First-principles data

| formula | symmetry | method | result |
|---|---|---|---|
| GaAl2Sb3 | Imm2 | GGA-PBEsol | unit cell volume (Z = 2) 349.0 Å³; volume per atom 29.08 Å³ |
| RbK2Cu3AsP | R3m | r2SCAN+D4 | unit-cell volume (hexagonal axes) 575.3 Å³; number of atoms in the cell 24; volume per atom 23.97 Å³ |
| TiAg | P4/mmm | r²SCAN | volume of the conventional unit cell 103.1 Å³; number of formula units Z 3; volume per atom 17.18 Å³ |
| LaIn3Bi2 | C2/c | r²SCAN | cell volume (24 atoms) 707.1 Å³ |
| CaCdPH | P63mc | GGA-PBEsol | conventional cell volume 146.6 Å³; number of formula units Z 2 |
| FeCoSn4 | I422 | r²SCAN | cell volume 227.9 Å³; number of formula units Z 2 |
| Sn3GeO8 | C222 | r²SCAN | unit cell volume 305.8 Å³; number of formula units Z 2 |
| Sr5V3O13 | P6_3/m | r2SCANh | unit cell volume (42 atoms) 648.9 Å³; volume per atom 15.45 Å³ |